Computed values

Calculations on Sr3Pd8In (R3m) with r²SCAN yield a CIE L* of 80, a CIELAB red-green coordinate a* of 2, a CIELAB b* of 4 and a C* (CIELAB color) of 5. With r²SCAN, we obtain for ErIrSi (Pnma) a CIE L* of 70, a CIELAB red-green coordinate a* of -1, a CIELAB b* of -1 and a C* (CIELAB color) of 1. Calculations on SrCa₂Ag₆ (P6/mmm) with r²SCAN yield a CIE L* of 86, a CIELAB red-green coordinate a* of -2, a CIELAB b* of -1 and a C* (CIELAB color) of 2. With r²SCAN, we obtain for TaRhAu₂ (I-4m2) a CIE L* of 78, a CIELAB red-green coordinate a* of -3, a CIELAB b* of 2 and a C* (CIELAB color) of 3. Calculations on Fe₅Rh₂Pt (I4/mmm) with r²SCAN yield a CIE L* of 79, a CIELAB red-green coordinate a* of 0.00, a CIELAB b* of -2 and a C* (CIELAB color) of 2. Calculations on Sr₂Pt₄Ge₃P (P-4m2) with r²SCAN yield a CIE L* of 79, a CIELAB red-green coordinate a* of 1, a CIELAB b* of 12 and a C* (CIELAB color) of 12. Calculations on ScPd₅B (P4/mmm) with r²SCAN yield a CIE L* of 76, a CIELAB red-green coordinate a* of -2, a CIELAB b* of -7 and a C* (CIELAB color) of 7. With r²SCAN, we obtain for TiNb₆Mo₅ (Cmmm) a CIE L* of 80, a CIELAB red-green coordinate a* of 0.00, a CIELAB b* of -1 and a C* (CIELAB color) of 1. With r²SCAN, we obtain for ScNiCu₄ (F-43m) a CIE L* of 83, a CIELAB red-green coordinate a* of 1, a CIELAB b* of 15 and a C* (CIELAB color) of 15. With r²SCAN, we obtain for YNiB₄ (Pbam) a CIE L* of 68, a CIELAB red-green coordinate a* of 4, a CIELAB b* of -1 and a C* (CIELAB color) of 4. With r²SCAN, we obtain for Y₅ScRh₆ (Cmmm) a CIE L* of 72, a CIELAB red-green coordinate a* of 5, a CIELAB b* of 16 and a C* (CIELAB color) of 17. Calculations on Ba₃AlSn₂O₉ (P-3m1) with r²SCAN yield a CIE L* of 34, a CIELAB red-green coordinate a* of -2, a CIELAB b* of -7 and a C* (CIELAB color) of 7. Calculations on La₂AuGa₃ (Fmmm) with r²SCAN yield a CIE L* of 73, a CIELAB red-green coordinate a* of -2, a CIELAB b* of 1 and a C* (CIELAB color) of 2. Calculations on NiBiAs (P21/c) with r²SCAN yield a CIE L* of 82, a CIELAB red-green coordinate a* of 0.00, a CIELAB b* of -1 and a C* (CIELAB color) of 1. Calculations on Ba2Ru2Si2C (C2/m) with r²SCAN yield a CIE L* of 68, a CIELAB red-green coordinate a* of 0.00, a CIELAB b* of -1 and a C* (CIELAB color) of 1. Calculations on MgZn2-type TbTc₂ with r²SCAN yield a CIE L* of 84, a CIELAB red-green coordinate a* of 0.00, a CIELAB b* of 2 and a C* (CIELAB color) of 2.